Simulation summary

revTPSS run on YFe2GaGe in I4mm finished: density = 7.20 g/cm³, states at Fermi level = 0.28 per eV per atom
r2SCAN meta-GGA run on MgB6H5 in Imma finished: density = 0.63 g/cm³, energy above competing phases = 54 meV/atom, cohesive energy = 4.42 eV/atom
r2SCAN meta-GGA run on monoclinic Lu2O7Zr2 in C2/m, No. 12 (remark: elastically unstable) finished: density = 6.17 g/cm³
r2SCAN+U run on triclinic AlCu3LaO12ReTc2 in P-1, No. 2 finished: density = 7.37 g/cm³, energy above competing phases = 76 meV/atom, states at Fermi level = 0.05 per eV per atom
r2SCAN+rVV10 run on amorphous Zr35Si33Ti32 oxide (remark: a learned potential made the glass) finished: density = 3.864 g/cm³, Young's modulus = 100.647 GPa, mean coordination of the cations = 5.210, mean bond length = 1.931 Å, formation energy = -3.279 eV/atom
r2SCAN meta-GGA run on rhombohedral Ba3Co10O17 in R-3m, No. 166 finished: density = 6.37 g/cm³, energy above competing phases = 28 meV/atom, cohesive energy = 5.04 eV/atom, states at Fermi level = 0.50 per eV per atom
BEEF-vdW run on TbPdTl in P-62m finished: density = 11.20 g/cm³, states at Fermi level = 0.90 per eV per atom
r2SCAN+rVV10 run on amorphous Ga43Sn40Zn17 oxide (remark: a learned potential made the glass) finished: density = 5.946 g/cm³, Young's modulus = 118.829 GPa, mean coordination of the cations = 5.103, mean bond length = 1.991 Å, formation energy = -1.830 eV/atom
r2SCAN+rVV10 run on elpasolite Cl6Cs2NaTb finished: density = 3.62 g/cm³, energy above competing phases = -29 meV/atom
r2SCAN meta-GGA run on tetragonal Ca2OTe in P4/nmm, No. 129 finished: density = 4.026 g/cm³, mean distance to the nearest neighbour = 2.512 Å, lattice constant a = 4.516 Å, lattice constant c = 9.050 Å, mean distance from the Ca site to its first shell of neighbours = 2.340 Å
r2SCAN+rVV10 run on amorphous hafnium niobium oxide (Nb/(Hf+Nb) = 0.06) (remark: a learned potential made the glass) finished: density = 9.279 g/cm³, Young's modulus = 158.837 GPa, mean coordination of the cations = 6.556, mean bond length = 2.106 Å, formation energy = -3.677 eV/atom
r2SCAN meta-GGA run on tetragonal Al2FeIr2NiTi2 in P-4m2, No. 115 finished: density = 10 g/cm³
r2SCAN+rVV10 run on tetragonal AsIn4P2Sb in I-4, No. 82 finished: density = 5.28 g/cm³, energy above competing phases = 21 meV/atom, cohesive energy = 3.24 eV/atom
r2SCAN+rVV10 run on trigonal Al2Se in P-3m1, No. 164 finished: density = 3.82 g/cm³, energy above competing phases = 376 meV/atom, cohesive energy = 3.57 eV/atom, states at Fermi level = 0.31 per eV per atom
r2SCAN meta-GGA run on orthorhombic BaCdPd2 in Pmmn, No. 59 finished: density = 7.507 g/cm³, mean distance to the nearest neighbour = 2.839 Å, lattice constant a = 4.635 Å, lattice constant b = 7.399 Å, lattice constant c = 5.966 Å, mean distance from the Cd site to its 6 nearest neighbours = 2.739 Å
r2SCAN+U run on SrY2NiO5 in P212121 finished: density = 5.64 g/cm³, energy above competing phases = 36 meV/atom
r2SCAN meta-GGA run on AuSb(PO4)2 in C2/m finished: density = 4.69 g/cm³
r2SCAN meta-GGA run on monoclinic BY5 in P2/c, No. 13 finished: density = 4.39 g/cm³, energy above competing phases = 37 meV/atom, cohesive energy = 4.59 eV/atom, states at Fermi level = 0.78 per eV per atom
r2SCAN+rVV10 run on a-In–Sb–Se (18 at.% In, 24 at.% Sb and 58 at.% Se) (remark: a learned potential made the glass) finished: density = 5.372 g/cm³, Young's modulus = 25.493 GPa, mean coordination = 3.115, mean bond length = 2.679 Å, formation energy = -0.351 eV/atom
r2SCAN meta-GGA run on Co–Cu–Nb–Ti–Zr metallic glass (43 at.% Co, 14.2 at.% Cu, 14.2 at.% Nb, 14.2 at.% Ti and 14.2 at.% Zr) (remark: a learned potential made the glass) finished: density = 7.82 g/cm³
r2SCAN+rVV10 run on a-SiO2-Li2O (36 mol% Li2O, balance SiO2) (remark: a learned potential made the glass) finished: density = 2.33 g/cm³
r2SCAN meta-GGA run on tetragonal Au5CuMn in P4/mmm, No. 123 finished: density = 15.3 g/cm³
r2SCAN meta-GGA run on tetragonal Br3INa4 in I-42m, No. 121 finished: density = 2.565 g/cm³, mean distance to the nearest neighbour = 2.860 Å, lattice constant a = 6.719 Å, lattice constant c = 13.15 Å, mean distance from Na to its 4 nearest neighbours = 2.892 Å
r2SCAN+D3(BJ) run on trigonal Mo2S8Ti in P-3m1, No. 164 finished: density = 3.186 g/cm³, mean distance to the nearest neighbour = 2.189 Å, lattice constant a = 7.052 Å, lattice constant c = 6.004 Å, mean distance from the Ti site to its 6 nearest neighbours = 2.397 Å
DFT (PBEsol) run on Ca2CoO3 in C2/m (remark: not the ground state) finished: density = 4.333 g/cm³, lattice constant a = 5.659 Å, lattice constant b = 9.556 Å, lattice constant c = 5.661 Å, β of the conventional cell = 110.5 °, mean distance from the Co site to its 6 nearest neighbours = 2.211 Å
r2SCAN meta-GGA run on hexagonal Ho3N2Se in P6_3/mmc, No. 194 finished: density = 9.81 g/cm³, energy above competing phases = 17 meV/atom, states at Fermi level = 0.18 per eV per atom
r2SCAN meta-GGA run on tetragonal In2N5Sc3 in P4/nmm, No. 129 finished: density = 6.07 g/cm³, energy above competing phases = 78 meV/atom, cohesive energy = 5.35 eV/atom
a learned potential run on amorphous Si65Y22La13 oxide finished: density = 3.461 g/cm³, number density = 69.213 atoms/nm³, mean coordination of the cations = 4.925
r2SCAN+rVV10 run on monoclinic Br6GdK3 in C2, No. 5 finished: density = 3.24 g/cm³, energy above competing phases = 60 meV/atom, cohesive energy = 3.61 eV/atom
r2SCAN meta-GGA run on orthorhombic CoGeMn2 in Imm2, No. 44 finished: density = 7.65 g/cm³, energy above competing phases = 92 meV/atom, cohesive energy = 3.90 eV/atom, states at Fermi level = 0.56 per eV per atom
r2SCAN+rVV10 run on C13H9CoNO5 in Imma finished: density = 1.71 g/cm³
r2SCAN meta-GGA run on orthorhombic potassium metazirconate in Pnma, No. 62 finished: density = 3.38 g/cm³, energy above competing phases = -27 meV/atom, cohesive energy = 5.34 eV/atom; vs measured: density = 3.3 g/cm³ (single crystal, X-ray density, X-ray diffraction)